crystal, space group, theory, result
Ce3La4N8Tb, R-3m, r²SCAN, "volume of the unit cell (hexagonal axes, 48 atoms) 822.7 Å³; volume per atom 17.14 Å³"
L12 AuPd3, Pm-3m, PBEsol, volume of the conventional unit cell 60.46 Å³; number of atoms in the cell 4; volume per atom 15.11 Å³
PbS4Sn, I422, r²SCAN, unit cell volume 278.9 Å³; number of formula units Z 2
RhS2Te, C2/m, LDA, volume of the conventional unit cell 161.6 Å³; number of formula units Z 2; volume per atom 20.20 Å³
C3N2Nb6, C2/m, r²SCAN, conventional cell volume 263.1 Å³; number of atoms in the cell 22; volume per atom 11.96 Å³
ZrSnS2Se2, Pm, r²SCAN+D3(BJ), unit cell volume 148.2 Å³; number of formula units Z 1
GeSi4Sn, Imm2, PET-MAD-S 1.6 (machine-learned potential), volume of the unit cell 273.6 Å³; number of atoms in the cell 12
LiAuSb, F-43m, r²SCAN, unit cell volume 258.9 Å³; number of formula units Z 4